First-principles data

Crystal  Space group  System  Functional  Remark  Result
HfTiPd₂Ge₄  P4mm  with the lattice vectors of HfTiNi₂Ge₄  hybrid DFT (HSE06)  -  bulk modulus K 184 GPa
Co2AgAl  P4/mmm  -  DFT (r2SCAN)  doubtful: it includes the strain energy of another functional's geometry  formation energy per atom 0.1 eV atom⁻¹
Ir₂PdZn₃  Cmmm  -  DFT (r2SCAN)  -  min. optical phonon freq. at Γ (imag. as negative) 52.94 1/cm
PrNdGeI₂  P3m1  -  r2SCAN+rVV10 shifted to the HSE06 gap  -  ordinary index no at 589 nm (E ⊥ c) 1.73; c-axis refractive index at 589 nm 2.98